MS-B86bl gives Ca2LaRuO6 (P-1) (remark: not the ground state) a hole eff. mass (directional harmonic avg.) of 3.476 m0 and a largest on-site spin moment of 2.074 μ_B.
PET-OMat-S (machine-learned potential) predicts that In3GaAl2P3Sb2As (R3, no. 146) has a K0 of 51 GPa.
r2SCAN+rVV10 predicts that amorphous In64Sn29Ga7 oxide (remark: a learned potential made the glass) has a material density of 6.688 g cm⁻³, a tensile modulus of 115.672 GPa, a mean cation coordination number of 5.654, an average distance between bonded atoms of 2.117 angstrom and an energy of formation of -1.781 eV atom⁻¹.
r2SCAN gives Cs3TlF4 (R3m) (+2% biaxial strain in the (0001) plane) a lowest zone-center optical phonon frequency (negative if imaginary) of 34.16 cm-1.